Computed values

We ran r²SCAN + spin-orbit coupling on calcium rhodium fluoride (CaRhF5) [C2/c, monoclinic] (remark: The undoped crystal's own electrons and holes change the coefficient by 10 μV/K or more up to 10¹⁹ per cm³ at 900 K, and the second set's often at heavier doping and lower temperature too. Those values, of which some even have their sign reversed, hang on the gap, and on giving electrons and holes the same relaxation time. r2SCAN usually makes a gap too narrow. HSE06 gives these bands a gap of 3.11 eV; The holes are so heavy that they may hop rather than move in bands, which the calculation assumes) and found that its undoped Seebeck coefficient (600 K) is -855 μV/K and its undoped Seebeck coefficient (900 K) is -650 μV/K.

We ran r²SCAN+rVV10 on an YGa2(11-20)/hexagonal CdSe(10-10) stack (remark: this method failed a lab check: work of separation) and found that its work of separation is 1.13 J/m².

When C18H32N8O6PtS4 [P-1, triclinic] is calculated with r²SCAN+rVV10, the mean Bader charge (N) is -1.30 e, the mean Bader charge (H) is 0.16 e, the mean Bader charge (Pt) is 0.25 e, the mean Bader charge (C) is 0.68 e, the mean Bader charge (O) is -1.19 e and the mean Bader charge (S) is -0.05 e.

When SrAu2SnSe3S [P1, triclinic] is calculated with r2SCAN, the volume is 28.3 Å³ per atom.

We ran r2SCAN on R-niobium pentoxide [C2/m, monoclinic] (absolute temperature 300 K) and found that its lattice thermal conductivity is 9.4 W/(m K), its isotopically pure lattice thermal conductivity is 9.4 W/(m K), its lattice thermal conductivity in 100 nm grains is 6.8 W/(m K), its lattice thermal diffusivity is 4.2 mm²/s, its isochoric heat capacity is 2.22 MJ/(m³ K) and its heat capacity weighted anharmonic linewidth percent of frequency is 2.6. Measurements on Nb2O5 (amorphous) find a thermal conductivity of 1 W/(m K) (film, 298 K, before heating, picosecond thermoreflectance).

We ran r2SCAN on iridium silicide (Ir4Si5) [P21/m, monoclinic] and found that its rms displacement along one axis at 298 K (Ir) is 0.059 Å and its rms displacement along one axis at 298 K (Si) is 0.064 Å.

When monolayer α-In2Se3 (octahedral In down) on TiTe2 is calculated with r²SCAN+rVV10, the unrelaxed work of separation is 0.254 J/m², the spacing is 3.51 Å, the work function of the contact is 5.00 eV and the change of vacuum level on adding the sheet is -1.03 eV.

We ran r²SCAN+rVV10 on barium titanium arsenide (Ba2TiAs3) [Cmcm, orthorhombic] and found that its quadrupole coupling size (Ti) is 15.7 MHz and its highest NQR line (Ti) is 3.36 MHz.

We ran r²SCAN+rVV10 on Na2Ir(OH)6 [P-1, triclinic] and found that its net magnetic moment is 0.00 μB per atom.

When germanium incorporated on the aluminum sublattice (4-fold site) in SrAg2Al2 intermetallic [Cmme, orthorhombic] (sublattice concentration 1/12) is calculated with optB88-vdW, the density of states within about 0.4 eV of the Fermi level is 0.474 states/eV per atom.

We ran HSE06 on thallium silver plutonium chloride (TlAgPu2Cl8) [P2/m, monoclinic] and found that its calculated least direct gap is 3.43 eV.

We ran r2SCAN on barium gold tin germanide (Ba2Au3SnGe4) [P-4m2, tetragonal] and found that its field gradient Vzz (Ba) is 3.55 ×10²¹ V/m², its field gradient's asymmetry (Ba) is 0.95, its quadrupole coupling size (Ba) is 20.3 MHz, its highest NQR line (Ba) is 11.5 MHz, its field gradient Vzz (Sn) is -18.7 ×10²¹ V/m² and its field gradient's asymmetry (Sn) is 0.00.

When CaMg4Sn3 intermetallic [P4/mmm, tetragonal] is calculated with r2SCAN, the plasma frequency is 1.86 eV, the rms Fermi velocity is 4.62 ×10⁵ m/s, the resistivity times mean free path is 70.0 ×10⁻¹⁶ Ω m², the lowest plasma frequency is 1.53 eV, the highest plasma frequency is 2.00 eV and the resistivity times mean free path along best axis is 62.6 ×10⁻¹⁶ Ω m².

When MgB12H10 [Imma, orthorhombic] is calculated with r2SCAN, the formation energy is -0.27 eV per atom.

We ran r2SCAN on Y2Pt3GaSn4 [P-4m2] and found that its interband ε2 (0.5 eV) is 38, its interband ε2 (0.75 eV) is 29, its interband ε2 (1 eV) is 24, its interband ε2 (1.25 eV) is 21, its interband ε2 (1.5 eV) is 27 and its interband ε2 (2 eV) is 21.

When GdScGa [I4/mmm] is calculated with PBEsol, the density is 6.400 g/cm³, the mean distance to the nearest neighbour is 2.942 Å, the lattice constant a is 4.282 Å, the lattice constant c is 15.39 Å and the mean distance from the Ga site to its 9 nearest neighbours is 3.011 Å.